Calculations on Na2ZrSeS2 [C2/m] with r2SCAN yield a unit cell volume (24 atoms) of 531.4 Å³. Calculations on silver dicyanamide [Pnma, No. 62] with PBEsol yield a unit cell volume of 360.4 Å³ and a number of formula units Z of 4. With PBEsol, we obtain for SnCSi6 [P-42m, No. 111] a unit cell volume (8 atoms) of 148.6 Å³. Calculations on lanthanum niobate [I4_1/a, No. 88] with PBEsol yield a unit cell volume (24 atoms) of 331.0 Å³. With PET-OMat-S (machine-learned potential), we obtain for ThZn4C4 [I4/m, No. 87] a unit cell volume of 235.8 Å³ and a number of formula units Z of 2. With HSE06, we obtain for ordered RbGaSe0.5Te1.5 [C2, No. 5] a unit cell volume (16 atoms) of 586.5 Å³. With PET-OMAD-S (machine-learned potential), we obtain for Cd2Zn2Se3Te [R3m] a unit cell volume (hexagonal axes, 24 atoms) of 639.7 Å³ and a volume per atom of 26.65 Å³. Calculations on Ir4NbV3 [I4/mmm, No. 139] with optPBE-vdW yield a unit cell volume of 233.9 Å³ and a number of atoms in the cell of 16.